DFT results

With r2SCAN meta-GGA, we obtain for Zr3Ir2CuZn2Al (space group Amm2) a partial DOS of Zr 4d states at EF per eV and Zr atom of 0.77, a partial DOS of Ir 5d states at EF per eV and Ir atom of 0.43, a partial DOS of Cu 3d states at EF per eV and Cu atom of 0.077, a partial DOS of Zn 3d states at EF per eV and Zn atom of 0.011 and a partial DOS of Al 3p states at EF per eV and Al atom of 0.54.

Calculations on BaRh4Sb12 (space group Im-3, No. 204) with r2SCAN+rVV10 yield a partial DOS of Ba 5d states at EF per eV and Ba atom of 0.29, a partial DOS of Rh 4d states at EF per eV and Rh atom of 0.67, a partial DOS of Sb 5s states at EF per eV and Sb atom of 0.11 and a partial DOS of Sb 5p states at EF per eV and Sb atom of 0.27.

Calculations on ScZrPtGa (space group Amm2, No. 38) with r2SCAN meta-GGA yield a partial DOS of Sc 3d states at EF per eV and Sc atom of 0.69, a partial DOS of Zr 4d states at EF per eV and Zr atom of 1.03, a partial DOS of Pt 5d states at EF per eV and Pt atom of 0.18, a partial DOS of Ga 4s states at EF per eV and Ga atom of 0.010 and a partial DOS of Ga 4p states at EF per eV and Ga atom of 0.42.

Calculations on Sc6RuGa5 (space group Cmmm, No. 65) with r2SCAN meta-GGA yield a partial DOS of Sc 3d states at EF per eV and Sc atom of 0.48, a partial DOS of Ru 4d states at EF per eV and Ru atom of 0.31, a partial DOS of Ga 4s states at EF per eV and Ga atom of 0.022 and a partial DOS of Ga 4p states at EF per eV and Ga atom of 0.13.

With r2SCAN meta-GGA, we obtain for Y3CoAg (space group P-1, No. 2) a partial DOS of Y 4d states at EF per eV and Y atom of 0.88, a partial DOS of Co 3d states at EF per eV and Co atom of 0.54 and a partial DOS of Ag 4d states at EF per eV and Ag atom of 0.050.

With r2SCAN meta-GGA, we obtain for Ag7S2F2 (space group C2/m, No. 12) a partial DOS of Ag 4d states at EF per eV and Ag atom of 0.028, a partial DOS of S 3p states at EF per eV and S atom of 0.20 and a partial DOS of F 2p states at EF per eV and F atom of 0.009.

Calculations on CeCu2Sn2 (space group P4/nmm, No. 129) with r2SCAN meta-GGA yield a partial DOS of Ce 5d states at EF per eV and Ce atom of 0.53, a partial DOS of Ce 4f states at EF per eV and Ce atom of 0.62, a partial DOS of Cu 3d states at EF per eV and Cu atom of 0.11, a partial DOS of Sn 5s states at EF per eV and Sn atom of 0.048 and a partial DOS of Sn 5p states at EF per eV and Sn atom of 0.35.

With r2SCAN+rVV10, we obtain for Li(O2)4 (space group P2/m, No. 10) a partial DOS of O 2p states at EF per eV and O atom of 0.15.

With r2SCAN meta-GGA, we obtain for Nb2VMo2 (space group R-3m, No. 166) a partial DOS of Nb 4d states at EF per eV and Nb atom of 0.58, a partial DOS of V 3d states at EF per eV and V atom of 1.00 and a partial DOS of Mo 4d states at EF per eV and Mo atom of 0.35.

With r2SCAN meta-GGA, we obtain for Ti2Nb2Rh (space group I4/mmm) a partial DOS of Ti 3d states at EF per eV and Ti atom of 0.84, a partial DOS of Nb 4d states at EF per eV and Nb atom of 0.86 and a partial DOS of Rh 4d states at EF per eV and Rh atom of 0.39.

Calculations on Ti5NbGa4 (space group P4/mmm, No. 123) with r2SCAN meta-GGA yield a partial DOS of Ti 3d states at EF per eV and Ti atom of 0.75, a partial DOS of Nb 4d states at EF per eV and Nb atom of 0.78, a partial DOS of Ga 4s states at EF per eV and Ga atom of 0.011 and a partial DOS of Ga 4p states at EF per eV and Ga atom of 0.18.

With r2SCAN meta-GGA, we obtain for La3YMn4Si4 (space group P4mm, No. 99) a partial DOS of La 5d states at EF per eV and La atom of 0.40, a partial DOS of La 4f states at EF per eV and La atom of 0.051, a partial DOS of Y 4d states at EF per eV and Y atom of 0.29, a partial DOS of Mn 3d states at EF per eV and Mn atom of 0.25 and a partial DOS of Si 3p states at EF per eV and Si atom of 0.071.

With r2SCAN meta-GGA, we obtain for Y2TaPt3Si4 (space group P-4m2, No. 115) a partial DOS of Y 4d states at EF per eV and Y atom of 0.36, a partial DOS of Ta 5d states at EF per eV and Ta atom of 1.61, a partial DOS of Pt 5d states at EF per eV and Pt atom of 0.22 and a partial DOS of Si 3p states at EF per eV and Si atom of 0.13.

Calculations on Hf6NiSn2 (space group P-62m, No. 189) with r2SCAN meta-GGA yield a partial DOS of Hf 5d states at EF per eV and Hf atom of 0.76, a partial DOS of Ni 3d states at EF per eV and Ni atom of 0.35, a partial DOS of Sn 5s states at EF per eV and Sn atom of 0.009 and a partial DOS of Sn 5p states at EF per eV and Sn atom of 0.19.

Calculations on Sr2Ir2In3Sn (space group Cm, No. 8) with r2SCAN meta-GGA yield a partial DOS of Sr 4d states at EF per eV and Sr atom of 0.30, a partial DOS of Ir 5d states at EF per eV and Ir atom of 0.48, a partial DOS of In 5s states at EF per eV and In atom of 0.049, a partial DOS of In 5p states at EF per eV and In atom of 0.39, a partial DOS of Sn 5s states at EF per eV and Sn atom of 0.037 and a partial DOS of Sn 5p states at EF per eV and Sn atom of 0.40.

Calculations on Y7CuS5 (space group Cmcm, No. 63) with r2SCAN meta-GGA yield a partial DOS of Y 4d states at EF per eV and Y atom of 0.77, a partial DOS of Cu 3d states at EF per eV and Cu atom of 0.14 and a partial DOS of S 3p states at EF per eV and S atom of 0.073.

With r2SCAN meta-GGA, we obtain for NiPd7Pt4 (space group P-3m1, No. 164) a partial DOS of Ni 3d states at EF per eV and Ni atom of 0.37, a partial DOS of Pd 4d states at EF per eV and Pd atom of 1.34 and a partial DOS of Pt 5d states at EF per eV and Pt atom of 1.35.

Calculations on Pr2AuP2O (space group C2/m) with r2SCAN meta-GGA yield a partial DOS of Pr 5d states at EF per eV and Pr atom of 0.095, a partial DOS of Au 5d states at EF per eV and Au atom of 0.027, a partial DOS of P 3p states at EF per eV and P atom of 0.059 and a partial DOS of O 2p states at EF per eV and O atom of 0.007.

With r2SCAN+rVV10, we obtain for La4SBr5 (space group C2/m, No. 12) a partial DOS of La 5d states at EF per eV and La atom of 0.45, a partial DOS of La 4f states at EF per eV and La atom of 0.10, a partial DOS of S 3p states at EF per eV and S atom of 0.016 and a partial DOS of Br 4p states at EF per eV and Br atom of 0.018.

Calculations on La8Bi5Se (space group I-4, No. 82) with r2SCAN+rVV10 yield a partial DOS of La 5d states at EF per eV and La atom of 1.36, a partial DOS of La 4f states at EF per eV and La atom of 0.12, a partial DOS of Bi 6s states at EF per eV and Bi atom of 0.008, a partial DOS of Bi 6p states at EF per eV and Bi atom of 0.14 and a partial DOS of Se 4p states at EF per eV and Se atom of 0.076.

With r2SCAN meta-GGA, we obtain for CuAu6Al2 (space group Fmmm, No. 69) a partial DOS of Cu 3d states at EF per eV and Cu atom of 0.097, a partial DOS of Au 5d states at EF per eV and Au atom of 0.082 and a partial DOS of Al 3p states at EF per eV and Al atom of 0.34.

With r2SCAN meta-GGA, we obtain for Ba4Zn4Al (space group P42/n, No. 86) a partial DOS of Ba 5d states at EF per eV and Ba atom of 1.27, a partial DOS of Zn 3d states at EF per eV and Zn atom of 0.008 and a partial DOS of Al 3p states at EF per eV and Al atom of 0.59.

With r2SCAN meta-GGA, we obtain for Ca3Sn (space group P63/m, No. 176) a partial DOS of Ca 3d states at EF per eV and Ca atom of 0.29, a partial DOS of Sn 5s states at EF per eV and Sn atom of 0.002 and a partial DOS of Sn 5p states at EF per eV and Sn atom of 0.051.

With r2SCAN meta-GGA, we obtain for Mg2NiPt (space group Cmmm) a partial DOS of Ni 3d states at EF per eV and Ni atom of 0.30 and a partial DOS of Pt 5d states at EF per eV and Pt atom of 0.087.

Calculations on Zr4BS3 (space group Cmmm, No. 65) with r2SCAN meta-GGA yield a partial DOS of Zr 4d states at EF per eV and Zr atom of 0.68, a partial DOS of B 2p states at EF per eV and B atom of 0.038 and a partial DOS of S 3p states at EF per eV and S atom of 0.053.

With r2SCAN meta-GGA, we obtain for YPdAuIn (space group F-43m, No. 216) a partial DOS of Y 4d states at EF per eV and Y atom of 0.72, a partial DOS of Pd 4d states at EF per eV and Pd atom of 0.25, a partial DOS of Au 5d states at EF per eV and Au atom of 0.10, a partial DOS of In 5s states at EF per eV and In atom of 0.039 and a partial DOS of In 5p states at EF per eV and In atom of 0.57.

With r2SCAN meta-GGA, we obtain for CaNiCuZn (space group R3m) a partial DOS of Ca 3d states at EF per eV and Ca atom of 0.35, a partial DOS of Ni 3d states at EF per eV and Ni atom of 0.54, a partial DOS of Cu 3d states at EF per eV and Cu atom of 0.090 and a partial DOS of Zn 3d states at EF per eV and Zn atom of 0.015.

With r2SCAN meta-GGA, we obtain for TaV (space group Cmcm, No. 63) a partial DOS of Ta 5d states at EF per eV and Ta atom of 0.40 and a partial DOS of V 3d states at EF per eV and V atom of 0.77.

Calculations on Hf2Rh5P (space group Pbam, No. 55) with r2SCAN meta-GGA yield a partial DOS of Hf 5d states at EF per eV and Hf atom of 0.018, a partial DOS of Rh 4d states at EF per eV and Rh atom of 0.081 and a partial DOS of P 3p states at EF per eV and P atom of 0.025.

With r2SCAN meta-GGA, we obtain for BaAu3Zn2 (space group Cmcm, No. 63) a partial DOS of Ba 5d states at EF per eV and Ba atom of 0.68, a partial DOS of Au 5d states at EF per eV and Au atom of 0.052 and a partial DOS of Zn 3d states at EF per eV and Zn atom of 0.007.

Calculations on Na2Ni2TiS4 (space group C2/m, No. 12) with r2SCAN meta-GGA yield a partial DOS of Ni 3d states at EF per eV and Ni atom of 0.95, a partial DOS of Ti 3d states at EF per eV and Ti atom of 0.46 and a partial DOS of S 3p states at EF per eV and S atom of 0.23.

With r2SCAN meta-GGA, we obtain for Sr5Al5Si (space group P-6m2, No. 187) a partial DOS of Sr 4d states at EF per eV and Sr atom of 0.31, a partial DOS of Al 3p states at EF per eV and Al atom of 0.33 and a partial DOS of Si 3p states at EF per eV and Si atom of 0.43.